Computed values

r²SCAN predicts that K₆CdO₄ (P6₃mc, no. 186) (at a temperature of 300 K) has a phonon thermal conductivity in the a direction inside one 100 nm grain of 1.2 W/mK, an intragranular κ_lat along the b axis (grain size 100 nm) of 1.2 W/mK and a lattice thermal conductivity along the c axis within a single 100 nm grain of 1.4 W/mK. r²SCAN gives La7GdO12 (I212121) (at 300 K) a phonon thermal conductivity in the a direction inside one 100 nm grain of 3.4 W/mK, an intragranular κ_lat along the b axis (grain size 100 nm) of 3.3 W/mK and a lattice thermal conductivity along the c axis within a single 100 nm grain of 3.2 W/mK. r²SCAN gives La₂OS₂ (P2₁/c, no. 14) (at a temperature of 600 K) a phonon thermal conductivity in the a direction inside one 100 nm grain of 1.3 W/mK, an intragranular κ_lat along the b axis (grain size 100 nm) of 1.6 W/mK and a lattice thermal conductivity along the c axis within a single 100 nm grain of 1.4 W/mK. r²SCAN gives dicalcium diborate (Ca₂B₂O₅) (P2₁/c, no. 14) (at a temperature of 300 K) a phonon thermal conductivity in the a direction inside one 100 nm grain of 3.7 W/mK, an intragranular κ_lat along the b axis (grain size 100 nm) of 2.7 W/mK and a lattice thermal conductivity along the c axis within a single 100 nm grain of 2.4 W/mK. r²SCAN predicts that α-lithium gallium oxide (R3̄m, no. 166) (at a temperature of 300 K) has a phonon thermal conductivity in the a direction inside one 100 nm grain of 10 W/mK, an intragranular κ_lat along the b axis (grain size 100 nm) of 10 W/mK and a lattice thermal conductivity along the c axis within a single 100 nm grain of 4.2 W/mK. r²SCAN predicts that Ca₂GeB₂O₇ (P4̄2₁m, no. 113) (at a temperature of 600 K) has a phonon thermal conductivity in the a direction inside one 100 nm grain of 3.3 W/mK, an intragranular κ_lat along the b axis (grain size 100 nm) of 3.3 W/mK and a lattice thermal conductivity along the c axis within a single 100 nm grain of 2.5 W/mK. r²SCAN gives ordered Ba₀.₈Ca₀.₂F₂ (I4/m, no. 87) (at a temperature of 300 K) a phonon thermal conductivity in the a direction inside one 100 nm grain of 1.6 W/mK, an intragranular κ_lat along the b axis (grain size 100 nm) of 1.6 W/mK and a lattice thermal conductivity along the c axis within a single 100 nm grain of 1.7 W/mK. r²SCAN gives SrRh₂(SeO₃)₄ (P2/m, no. 10) (at a temperature of 300 K) a phonon thermal conductivity in the a direction inside one 100 nm grain of 2.8 W/mK, an intragranular κ_lat along the b axis (grain size 100 nm) of 5.0 W/mK and a lattice thermal conductivity along the c axis within a single 100 nm grain of 2.9 W/mK. r²SCAN predicts that Mg2AlO2(BO3) (Pbam) (at 300 K) has a phonon thermal conductivity in the a direction inside one 100 nm grain of 11 W/mK, an intragranular κ_lat along the b axis (grain size 100 nm) of 8.1 W/mK and a lattice thermal conductivity along the c axis within a single 100 nm grain of 22 W/mK. r²SCAN predicts that Ba₃P₆O₆N₈ (P3̄, no. 147) (at a temperature of 300 K) has a phonon thermal conductivity in the a direction inside one 100 nm grain of 3.7 W/mK, an intragranular κ_lat along the b axis (grain size 100 nm) of 3.7 W/mK and a lattice thermal conductivity along the c axis within a single 100 nm grain of 1.8 W/mK. r²SCAN predicts that Ca₅VN₅ (Pbcm, no. 57) (at a temperature of 300 K) has a phonon thermal conductivity in the a direction inside one 100 nm grain of 3.1 W/mK, an intragranular κ_lat along the b axis (grain size 100 nm) of 2.8 W/mK and a lattice thermal conductivity along the c axis within a single 100 nm grain of 3.7 W/mK. r²SCAN predicts that SnAs₂O₄ (P2₁/c, no. 14) (at a temperature of 300 K) has a phonon thermal conductivity in the a direction inside one 100 nm grain of 0.96 W/mK, an intragranular κ_lat along the b axis (grain size 100 nm) of 0.84 W/mK and a lattice thermal conductivity along the c axis within a single 100 nm grain of 0.81 W/mK. r²SCAN gives Cu3Mo2O8(OH)2 (P-1) (at 300 K) a phonon thermal conductivity in the a direction inside one 100 nm grain of 1.9 W/mK, an intragranular κ_lat along the b axis (grain size 100 nm) of 1.9 W/mK and a lattice thermal conductivity along the c axis within a single 100 nm grain of 2.4 W/mK. r²SCAN+rVV10 predicts that TaOI2 (C2/m) (at 300 K) has a phonon thermal conductivity in the a direction inside one 100 nm grain of 0.98 W/mK, an intragranular κ_lat along the b axis (grain size 100 nm) of 18 W/mK and a lattice thermal conductivity along the c axis within a single 100 nm grain of 7.6 W/mK. r²SCAN predicts that Sr3Ga3SbSi2O14 (P321) (at 600 K) has a phonon thermal conductivity in the a direction inside one 100 nm grain of 1.1 W/mK, an intragranular κ_lat along the b axis (grain size 100 nm) of 1.1 W/mK and a lattice thermal conductivity along the c axis within a single 100 nm grain of 1.5 W/mK. r²SCAN+rVV10 predicts that Cs₂CoFeS₄ (Fddd, no. 70) (at a temperature of 300 K) (remark: These force constants put the top of the spectrum at 387 cm⁻¹, where frozen waves give 444, so the fit is doubtful) has a phonon thermal conductivity in the a direction inside one 100 nm grain of 2.4 W/mK, an intragranular κ_lat along the b axis (grain size 100 nm) of 0.63 W/mK and a lattice thermal conductivity along the c axis within a single 100 nm grain of 0.34 W/mK. r²SCAN predicts that Sr₃IrO₆ (R3̄, no. 148) (at a temperature of 600 K) has a phonon thermal conductivity in the a direction inside one 100 nm grain of 2.2 W/mK, an intragranular κ_lat along the b axis (grain size 100 nm) of 2.2 W/mK and a lattice thermal conductivity along the c axis within a single 100 nm grain of 1.9 W/mK. r²SCAN+rVV10 predicts that Ca3SnSe4 (P4/mmm) (at 300 K) has a phonon thermal conductivity in the a direction inside one 100 nm grain of 4.4 W/mK, an intragranular κ_lat along the b axis (grain size 100 nm) of 4.4 W/mK and a lattice thermal conductivity along the c axis within a single 100 nm grain of 1.8 W/mK. r²SCAN+U gives LiNbO3-type manganese(II) titanate (at a temperature of 300 K) a phonon thermal conductivity in the a direction inside one 100 nm grain of 5.1 W/mK, an intragranular κ_lat along the b axis (grain size 100 nm) of 5.1 W/mK and a lattice thermal conductivity along the c axis within a single 100 nm grain of 4.9 W/mK. r²SCAN gives 33R-carborundum (at a temperature of 600 K) a phonon thermal conductivity in the a direction inside one 100 nm grain of 66 W/mK, an intragranular κ_lat along the b axis (grain size 100 nm) of 66 W/mK and a lattice thermal conductivity along the c axis within a single 100 nm grain of 47 W/mK. r²SCAN gives CaCd₂P₂ (P3̄m1, no. 164) (at a temperature of 300 K) a phonon thermal conductivity in the a direction inside one 100 nm grain of 2.2 W/mK, an intragranular κ_lat along the b axis (grain size 100 nm) of 2.2 W/mK and a lattice thermal conductivity along the c axis within a single 100 nm grain of 1.6 W/mK. r²SCAN predicts that alpha-barium fluorozirconate (at a temperature of 300 K) has a phonon thermal conductivity in the a direction inside one 100 nm grain of 1.1 W/mK, an intragranular κ_lat along the b axis (grain size 100 nm) of 0.78 W/mK and a lattice thermal conductivity along the c axis within a single 100 nm grain of 1.1 W/mK. r²SCAN predicts that Ti5Ge4 (Pnma) (at 600 K) (remark: metallic, and in good metals electrons carry most of the heat; by PBEsol, their part is 6.9 W/(m K) at 300 K; the lattice part leaves out scattering by electrons, so may be too high) has a phonon thermal conductivity in the a direction inside one 100 nm grain of 2.5 W/mK, an intragranular κ_lat along the b axis (grain size 100 nm) of 2.0 W/mK and a lattice thermal conductivity along the c axis within a single 100 nm grain of 2.3 W/mK. r²SCAN predicts that BaZnCr₂O₈ (R3̄, no. 148) (at a temperature of 600 K) has a phonon thermal conductivity in the a direction inside one 100 nm grain of 1.2 W/mK, an intragranular κ_lat along the b axis (grain size 100 nm) of 1.2 W/mK and a lattice thermal conductivity along the c axis within a single 100 nm grain of 0.86 W/mK.